Computed values

r²SCAN+rVV10 run on trigonal ordered GaSb0.5As1.5 (No. 144) finished: atomic volume = 25.0 Å³ per atom
r²SCAN+rVV10 run on cubic ordered Ga0.25Al0.75Sb (No. 215) finished: atomic volume = 29.0 Å³ per atom
PET-OMat-S (machine-learned potential) run on monoclinic Y2Cr2C3 (No. 12), -2% equibiaxial strain in (001) finished: atomic volume = 13.1 Å³ per atom
r²SCAN+rVV10 run on rhombohedral RbY2ThO2N2 (No. 166) finished: atomic volume = 16.4 Å³ per atom
r²SCAN run on orthorhombic CoPdCu (No. 44) finished: atomic volume = 12.8 Å³ per atom
r²SCAN run on monoclinic Mg3ZnIn (No. 12) finished: atomic volume = 20.7 Å³ per atom
r²SCAN+U+rVV10 run on monoclinic Cu2VO3(PO4) (No. 9) finished: atomic volume = 11.9 Å³ per atom
r²SCAN run on monoclinic Zr2Mn2Si2C (No. 12) finished: atomic volume = 14.1 Å³ per atom
r²SCAN run on tetragonal Ti9GaAl2 (No. 123) finished: atomic volume = 16.4 Å³ per atom
r²SCAN+U run on tetragonal MgMnSi4O10 (No. 130) finished: atomic volume = 12.2 Å³ per atom
PET-OMat-S+D3(BJ) (machine-learned potential) run on tetragonal MgAg2TiS4 (No. 82) finished: atomic volume = 22.1 Å³ per atom
PET-OMAD-S (machine-learned potential) run on monoclinic Cu2SiSe3 (No. 8), ordered Cm structure with 56% unlike-atom pairs finished: atomic volume = 20.3 Å³ per atom